First-principles data

With r²SCAN, we obtain for Y5Rh2Bi (I4/mcm) a net spin moment μ_S from a spin-orbit calculation of 0.51 μB per formula unit.
Calculations on La4PtN2 (Cmcm) with r²SCAN yield a net spin moment μ_S from a spin-orbit calculation of 0.35 μB per formula unit.
Calculations on AgIrBa6 (No. 163) with r²SCAN yield a net spin moment μ_S from a spin-orbit calculation of 0.60 μB per formula unit.
Calculations on SnIn3Nb12 (No. 47) with r²SCAN yield a net spin moment μ_S from a spin-orbit calculation of 0.00 μB per formula unit.
Calculations on Rb2AlPu3O12 (R-3m) with r²SCAN yield a net spin moment μ_S from a spin-orbit calculation of 4.76 μB per formula unit.
Calculations on Os4Zr11 (No. 225) with r²SCAN yield a net spin moment μ_S from a spin-orbit calculation of 0.12 μB per formula unit.